Formula, Symmetry, Case, Method, Result
Mg3Hf2TiN6, -, "(100) film, about 13 Å thick (on the ordered crystal's own axes), with Mn for the outermost Mg", r2SCAN meta-GGA, "near-Fermi-level density of states (DOS, window half-width ≈ 0.2 eV) 0.193 states/eV per atom; spin polarization around the Fermi energy 30.03 %; maximum local spin moment 4.064 μ_B"
Ca4AuCu, I422, -, r2SCAN meta-GGA, "near-Fermi-level density of states (DOS, window half-width ≈ 0.2 eV) 0.672 states/eV per atom"